First-principles data

Compound  Symmetry  Functional  Result
rock-salt LaTe  Fm-3m  optB86b-vdW  unit cell volume 267.0 Å³; number of atoms in the cell 8
CuLi4Si  P4/mmm, #123  AM05  unit cell volume 110.8 Å³; number of formula units Z 1; volume per atom 18.47 Å³